Simulation summary

Task: estimate the PET-MAD-S 1.6 (machine-learned potential) result for In2NaCl3 (space group Immm).
Answer: conventional cell volume (12 atoms) 347.1 Å³ and volume per atom 28.93 Å³

Q: What does PET-OMat-S (machine-learned potential) give for Mn2IrCo2AuAl2 (space group P-4m2)?
A: The conventional cell volume is 107.6 Å³ and the number of formula units Z is 1.

Q: What does HSE06 hybrid DFT give for cubic lanthanum aluminate (space group Pm-3m)?
A: The conventional cell volume (5 atoms) is 53.85 Å³ and the volume per atom is 10.77 Å³.

Q: What does DFT-LDA give for PdSrF6 (space group R-3)?
A: The conventional cell volume (hexagonal axes) is 329.4 Å³, the number of atoms in the cell is 24 and the volume per atom is 13.72 Å³.

Task: estimate the DFT (PBEsol) result for AlBN2 (space group Pmn21).
Answer: conventional cell volume 64.00 Å³ and number of atoms in the cell 8

Task: estimate the r2SCAN meta-GGA result for LaNiCuGa5 (space group Imm2).
Answer: conventional cell volume 273.4 Å³ and number of formula units Z 2

Task: estimate the r2SCAN+D3(BJ) result for AuSbS2 (space group Pnma).
Answer: conventional cell volume (16 atoms) 370.2 Å³

Task: estimate the r2SCAN0 result for blue vitriol (CuSO4·5H2O).
Answer: conventional cell volume 354.1 Å³ and number of atoms in the cell 42

Q: What does PET-OMat-S (machine-learned potential) give for TaRhNiZn (space group I-4m2)?
A: The conventional cell volume is 112.3 Å³ and the number of formula units Z is 2.

Q: What does PET-OMAD-S (machine-learned potential) give for Sn5SSe3Te (space group I4mm)?
A: The conventional cell volume (20 atoms) is 538.8 Å³.

Task: estimate the vdW-DF2 result for Pt2NaS3 (space group R-3m).
Answer: conventional cell volume (hexagonal axes) 799.7 Å³ and number of atoms in the cell 36

Q: What does PBE+D3(BJ) give for Sn3S2Se4 (space group P3m1)?
A: The conventional cell volume is 220.9 Å³, the number of atoms in the cell is 9 and the volume per atom is 24.55 Å³.